DFT results

## tetragonal Ba$_2$Ca$_2$SbAsO [I4mm, no. 107]
r²SCAN+rVV10 results
shear modulus: 31.3 GPa
Young's modulus: 77.1 GPa
Poisson ratio: 0.23
density: 4.75 g/cm³
hydrostatic bulk modulus: 47.4 GPa
universal anisotropy index: 0.58

## orthorhombic CuCoHfS$_4$ [Imma, no. 74]
r2SCAN results
shear modulus: 43.0 GPa
Young's modulus: 113 GPa
Poisson ratio: 0.31
density: 5.76 g/cm³
hydrostatic bulk modulus: 101 GPa
universal anisotropy index: 0.22

## ZrNbRh6 [P63/mmc]
r2SCAN results
shear modulus: 129 GPa
Young's modulus: 330 GPa

## rhombohedral Nb$_2$V$_3$Ga [R$\bar{3}$m, no. 166]
r2SCAN results
shear modulus: 69.2 GPa
Young's modulus: 185 GPa
Poisson ratio: 0.33
density: 7.51 g/cm³
hydrostatic bulk modulus: 185 GPa
universal anisotropy index: 0.54

## monoclinic Sr$_2$Pd$_6$Sb [C2/m, no. 12]
r2SCAN results
shear modulus: 28.6 GPa
Young's modulus: 78.0 GPa
Poisson ratio: 0.37
density: 8.57 g/cm³
hydrostatic bulk modulus: 96.8 GPa
universal anisotropy index: 0.65

## tetragonal La$_3$Al$_2$N$_3$ [I4/mmm, no. 139]
r2SCAN results
shear modulus: 43 GPa
Young's modulus: 114 GPa

## tetragonal ZrTiSe [P4/nmm, no. 129]
r2SCAN results
shear modulus: 43.1 GPa
Young's modulus: 111 GPa
Poisson ratio: 0.28
density: 6.06 g/cm³
hydrostatic bulk modulus: 77.8 GPa
universal anisotropy index: 1.7

## Rh6CuZn [C2/m]
r2SCAN results
shear modulus: 106 GPa
Young's modulus: 278 GPa
Poisson ratio: 0.31
density: 11.6 g/cm³
hydrostatic bulk modulus: 243 GPa
universal anisotropy index: 0.56